First-principles data

HISS predicts that BaRh2AsP in I4mm has a unit-cell volume (Z = 2) of 200.8 Å³. SG4 predicts that PbMgSeTe in No. 186 has a unit-cell volume (8 atoms) of 248.0 Å³. r²SCAN predicts that YPt5 in P6/mmm has a cell volume (6 atoms) of 108.2 Å³ and a volume per atom of 18.04 Å³. r²SCAN gives NbFePd₆ in P4/mmm a unit-cell volume (8 atoms) of 118.9 Å³ and a volume per atom of 14.86 Å³. r²SCAN gives Nb$_2$Os in No. 164 a unit-cell volume (6 atoms) of 98.89 Å³. r²SCAN gives HfNb$_3$ in No. 225 a unit cell volume of 302.1 Å³ and a number of formula units Z of 4. MACE-MPA-0 (machine-learned potential) gives Mo$_2$SiGe$_3$ in No. 8 a unit cell volume of 181.0 Å³, a number of atoms in the cell of 12 and a volume per atom of 15.08 Å³. r²SCAN gives TiFe$_4$Rh in No. 216 a unit cell volume (Z = 4) of 311.3 Å³. r2SCAN+rVV10 gives Sc$_4$GaTe in No. 62 a volume of the unit cell (24 atoms) of 529.0 Å³. RPBE gives TiMoCoAl5 in P4/mmm a volume of the unit cell of 119.5 Å³, a number of formula units Z of 1 and a volume per atom of 14.94 Å³. GGA-PBE gives Al(HF2)3 in P6322 a volume of the conventional unit cell of 244.2 Å³ and a number of formula units Z of 2. r2SCAN+rVV10 predicts that ZnSc$_2$Se$_4$ in No. 62 has a unit cell volume of 657.2 Å³, a number of atoms in the cell of 28 and a volume per atom of 23.47 Å³. GGA-PBE predicts that B$_4$PAs$_2$Sb in No. 25 has a unit-cell volume (8 atoms) of 114.8 Å³. GGA-PBE gives WRuB$_4$ in No. 187 a unit cell volume (Z = 1) of 55.62 Å³ and a volume per atom of 9.270 Å³. r²SCAN predicts that Na$_2$BiSbSe$_4$ in No. 8 has a unit cell volume (Z = 6) of 1284 Å³. GGA-PBEsol predicts that Hg6TeSSe4 in Cm has a cell volume (24 atoms) of 703.2 Å³. GGA-PBE predicts that Na$_2$LiSb in No. 63 has a cell volume of 435.2 Å³, a number of formula units Z of 4 and a volume per atom of 27.20 Å³. DFT-LDA predicts that NiPdIn$_4$ in No. 123 has a volume of the conventional unit cell of 118.1 Å³ and a number of atoms in the cell of 6. r²SCAN gives PbCdS$_2$ in No. 166 a volume of the unit cell (hexagonal axes) of 280.2 Å³ and a number of formula units Z of 3. PET-OMat-S (machine-learned potential) gives SrRhGe$_3$ in No. 107 a cell volume V of 206.4 Å³ and a number of formula units Z of 2. r²SCAN gives Ti$_3$CrC$_4$ in No. 194 a unit cell volume of 153.8 Å³, a number of atoms in the cell of 16 and a volume per atom of 9.610 Å³. r2SCAN+SOC predicts that SrAg$_4$Zn in No. 187 has a conventional cell volume (Z = 1) of 126.4 Å³. MACE-MPA-0 (machine-learned potential) gives Bi$_2$O$_2$Se (bismuth oxyselenide) in No. 69 a volume of the conventional unit cell of 381.3 Å³ and a number of formula units Z of 4. r²SCAN gives ScZrZn$_6$ in No. 187 a unit-cell volume of 128.2 Å³ and a number of atoms in the cell of 8. HSE predicts that Cd$_2$HgZnTe$_3$S in No. 25 has a cell volume of 247.3 Å³ and a number of formula units Z of 1. DFT-LDA gives LuScAuGa in No. 216 a unit cell volume (16 atoms) of 308.0 Å³. r²SCAN gives Y$_3$Ru$_2$Si$_3$ in No. 63 a conventional cell volume of 617.0 Å³, a number of formula units Z of 4 and a volume per atom of 19.28 Å³. MACE-MPA-0 (machine-learned potential) predicts that Hg2Ag3 in C2/m has a unit cell volume of 197.6 Å³, a number of formula units Z of 2 and a volume per atom of 19.76 Å³. r²SCAN gives K$_2$BeO$_2$ in No. 14 a cell volume of 317.8 Å³, a number of atoms in the cell of 20 and a volume per atom of 15.89 Å³. r2SCAN+rVV10 predicts that AlSeBr in No. 29 has a volume of the unit cell (12 atoms) of 334.3 Å³ and a volume per atom of 27.86 Å³. MACE-MPA-0 (machine-learned potential) predicts that LiMgRhH6 in F-43m has a conventional cell volume of 284.1 Å³ and a number of formula units Z of 4. revTPSS predicts that SnSi$_3$ in No. 166 has a unit cell volume (hexagonal axes, 12 atoms) of 297.6 Å³ and a volume per atom of 24.80 Å³.